Simulation summary

compound	symmetry	system	functional	remark	result
Sr4GeS5	I4	at 1 GPa	HSE12s	-	computed minimum direct energy gap 3.434 eV
MnFe3PdNi	Pm	Au substituting for Pd, 1 in 6	DFT (PBEsol)	doubtful: the cell isn't fully relaxed	substitutional energy 0.60 eV